r2SCAN+U predicts that FeAu3O6 [C2/m] has a T_N of 60 K, a mean-field ordering temperature of 78 K, a Curie–Weiss temperature of -87 K, a bandwidth of the spin-wave dispersion of 9.1 meV, a maximum magnon velocity of 6.8 km s⁻¹ and a minimum magnon velocity v_min of 3.0 km s⁻¹.
HSE06 gives Sr6As2PN [P21/c] a computed E_g^dir of 1.47 eV and a computed electronic band gap E_g with SOC included of 1.46 eV.
When SnSe2 (P-3m1) is measured, the electron mobility is 27 cm²/(V s) (trigonal). AMSET without the carriers' screening of phonons (r2SCAN's bands fitted to HSE06's, with spin-orbit coupling) gives 1T-stannic selenide [P-3m1] (temperature: 300, bands: hse06, carriers: electrons, doping: 19) an electron mobility at 300 K (AMSET) of 131 cm²/Vs, a second-best-axis μ_n at 300 K computed with AMSET of 132 cm²/Vs, a fraction of electron scattering due to polar phonons in the pure crystal at 300 K of 94 %, a Fröhlich scattering rate for electrons in the pristine material at 300 K of 44.1 per ps, an electron drift mobility μ computed using AMSET at a carrier density of 10¹⁹ cm⁻³ and 300 K of 95 cm²/Vs and a σ (AMSET, n_e = 10¹⁹ cm⁻³, T = 300 K) of 152 S/cm.
HSE06 + spin-orbit coupling gives Ag2MgSnTe4 [I-4] a σ/τ at zero doping and T = 600 K of 0.00050 ×10¹⁸ per Ω m s and a σ/τ at zero doping and T = 900 K of 0.019 ×10¹⁸ per Ω m s.
PET-MAD-S 1.6 (machine-learned potential) predicts that Fe6AlGaSi4 [I4/mmm] (+1.5% uniaxial strain along [001]) (remark: without LO-TO splitting) has a highest optical phonon frequency at Γ of 432 cm-1.
HSE06 predicts that Cs2PdS [Cmcm] has a computed E_g of 1.40 eV.
r2SCAN+rVV10 predicts that rock-salt plutonium monoarsenide has an average Bader volume of Pu of 21.9 Å³ and an average Bader volume of As of 30.1 Å³.
HSE06 predicts that CrAsS2 [C2/m] has an enthalpy of formation of -0.46 eV per atom.
HSE06 + spin-orbit coupling gives conduction-band electrons in CaGa2As2O7 [R32] a S at carrier concentration 1e+18 cm⁻³ and T = 900 K of -741 uV/K, a S at carrier concentration 1e+19 cm⁻³ and T = 900 K of -543 uV/K, a S at carrier concentration 1e+20 cm⁻³ and T = 900 K of -344 uV/K and a S at carrier concentration 1e+21 cm⁻³ and T = 900 K of -144 uV/K.
PET-OMAD-S (machine-learned potential) predicts that CaSnN2 [I-42d] (remark: doubtful: the cell is unstable against strain in DFT) has an elastic stiffness coefficient c44 of 62.25 GPa, a Poisson's ratio (Hill) of 0.285, a speed of sound (longitudinal, polycrystalline) of 5.614 km s⁻¹, a transverse sound velocity v_t of the polycrystalline aggregate of 3.077 km s⁻¹ and a Debye temperature Θ_D from the average sound velocity of 410.1 K.
r2SCAN gives Rh2CuSn2 [Pmma] a small-sphere absorption in water over the 400–700 nm range of 19 μm²/μm³ and a small-sphere absorption in water over the 700–1350 nm range of 6.5 μm²/μm³.
r2SCAN+U+rVV10 predicts that Rb3MnBr7 [P4/mbm] has an electron occupation of the 4p subshell per rubidium atom of 6.0, a centroid of the occupied Rb 4p PDOS (E_VBM = 0) of -9.50 eV, an electron occupation of the 3d subshell per manganese atom of 5.2, a centroid of the occupied Mn 3d PDOS (E_VBM = 0) of -4.19 eV, an electron occupation of the 4p subshell per bromine atom of 5.5 and a centroid of the occupied Br 4p PDOS (E_VBM = 0) of -1.57 eV.
HSE06 predicts that 21R hexagonal perovskite Ba7Ca2Mn5O20 has a magnitude of the largest Mn magnetic moment within atomic spheres of 2.59 μB.
MACE-MPA-0 (machine-learned potential) predicts that Ba3GeO [Pm-3m] (keeping the Ba3SnO lattice) has a bulk modulus B of 29 GPa.
r2SCAN gives Y3WC3 [Cmcm] a N_4d(E_F) of Y in states/(eV·Y atom) of 0.48, a N_5d(E_F) of W in states/(eV·W atom) of 0.32 and a N_2p(E_F) of C in states/(eV·C atom) of 0.074.
HSE06 predicts that Tm incorporated on the Cd sublattice in Mg2CdSe3 [Cc] (remark: 4f levels left out) has a (+/0) thermodynamic transition level above the valence band edge of 2.84 eV and a (+/0) thermodynamic transition level below the conduction band edge of 0.05 eV.
PBEsol predicts that β-zinc pyrovanadate has an enthalpy of formation of -2.05 eV per atom.
r2SCAN gives Cs2SrZn3F12 [R-3m] a shortest Zn–F distance of 1.90 angstrom, a shortest Sr–F distance of 2.46 angstrom and a shortest Cs–F distance of 2.95 angstrom.
r2SCAN gives Ti3VRh12 [P4/mmm] an average interband contribution to Im(ε) in the 800–2500 nm range of 49.
r2SCAN+rVV10 gives Ba8P5I [I-4] a principal component of the electric field gradient at the iodine site of 3.33 ×10²¹ V/m², a (V_xx − V_yy)/V_zz at the I site of 0.00, a size of the I NMR quadrupolar coupling C_Q of 55.5 MHz and a highest zero-field quadrupole resonance frequency of the I nuclei of 16.6 MHz.
HSE06 + spin-orbit coupling predicts that conduction-band electrons in BaIr4S8 [C2/m] has a maximum power factor divided by relaxation time at 300 K of 6.6 ×10¹⁰ W/(m K² s), a maximum power factor divided by relaxation time at 600 K of 11 ×10¹⁰ W/(m K² s) and a maximum power factor divided by relaxation time at 900 K of 11 ×10¹⁰ W/(m K² s).
r2SCAN predicts that Sc2IrPd [Fm-3m] has a reflectance (λ = 450 nm) of 31 %, a reflectance (λ = 550 nm) of 52 %, a reflectance (λ = 633 nm) of 65 % and a reflectance (λ = 650 nm) of 67 %.
r2SCAN gives Ba2AgGeSi2 [Fmmm] an enthalpy of formation of -0.55 eV per atom.
r2SCAN+rVV10 predicts that Ti2Te3Se [Pm] has a reflectance (λ = 450 nm) of 35 %, a reflectance (λ = 550 nm) of 34 %, a reflectance (λ = 633 nm) of 35 % and a reflectance (λ = 650 nm) of 37 %.
r2SCAN predicts that Ta3Ru4 [Pnma] has an enthalpy of formation of -0.40 eV per atom.
r2SCAN+rVV10 gives B2 IrAl (+0.75% (110) biaxial strain) a density of states within about 0.2 eV of the Fermi energy of 0.239 states/eV per atom, a mean Fermi velocity ⟨v_F⟩ of 3.842 10⁵ m/s, an E(ε) − E(0) of 2.122 meV per atom and a mean in-plane stress σ_∥ (positive = tensile) of 3.350 GPa.
r2SCAN+U predicts that Rb2KCeCl6 [P21/c] has an enthalpy of formation of -2.45 eV per atom.
r2SCAN gives CrFe7 [Fm-3m] a N_3d(E_F) of Cr in states/(eV·Cr atom) of 0.54 and a N_3d(E_F) of Fe in states/(eV·Fe atom) of 0.72.
HSE06 + spin-orbit coupling predicts that p-type carriers in α-lanthanum disulphide [P21/c] has a S at carrier concentration 1e+18 cm⁻³ and T = 900 K of 689 uV/K, a S at carrier concentration 1e+19 cm⁻³ and T = 900 K of 492 uV/K, a S at carrier concentration 1e+20 cm⁻³ and T = 900 K of 294 uV/K and a S at carrier concentration 1e+21 cm⁻³ and T = 900 K of 101 uV/K.
r2SCAN with HSE06's shift predicts that GeSiSe glass (atomic ratio Ge:Si:Se = 17:30:53) (remark: a learned potential made the glass) has a refractive index n at λ = 1550 nm of 2.653.
HSE06 predicts that the 1s core orbital of fluorine in strontium fluoroapatite [P63/m] has a binding energy with respect to the top of the valence band of 680.57 eV.
HSE06+D3(BJ) predicts that a neutral In vacancy (next to 1 Ga and 3 Te) in InGaSeTe [R3m] (32-atom cell, from the pure elements) (remark: doubtful: it includes the strain energy of another functional's geometry) has an E_f of 3.06 eV.